Compound; Space group; Functional; Reflectance dip wavelength [nm]; Reflectance at the dip [%]
Ca2RhC2; P-3m1; r2SCAN meta-GGA; 730; 22
trigonal Al₂Au₂CaZn; P-3m1; r2SCAN meta-GGA; 440; 60